Calculated properties

1. BaZn(CO3)2 (space group R-3): r2SCANh cell volume (hexagonal axes, 30 atoms) 370.2 Å³
2. Ti<sub>4</sub>Co<sub>3</sub>Ni (space group Amm2): SevenNet-0 (machine-learned potential) unit cell volume (Z = 2) 214.6 Å³, volume per atom 13.41 Å³
3. CdCrF<sub>5</sub> (space group C2/c): PBE+U conventional cell volume (28 atoms) 412.2 Å³
4. AlBSb<sub>2</sub> (space group R3m): DFT (LDA) unit cell volume (hexagonal axes) 273.1 Å³, number of formula units Z 3
5. Sc<sub>4</sub>CP<sub>2</sub> (space group Pbam): DFT-PBEsol unit-cell volume 243.3 Å³, number of atoms in the cell 14
6. In<sub>2</sub>Al<sub>4</sub>As<sub>5</sub>Sb (space group P3m1): DFT-PBEsol unit cell volume (12 atoms) 307.8 Å³, volume per atom 25.65 Å³
7. Ba6IrPd2Au (space group R3): DFT-r2SCAN cell volume V (hexagonal axes) 1202 Å³, number of atoms in the cell 30
8. Pd<sub>5</sub>Ni<sub>7</sub> (space group Cmmm): DFT-PBEsol conventional cell volume 295.3 Å³, number of formula units Z 2, volume per atom 12.30 Å³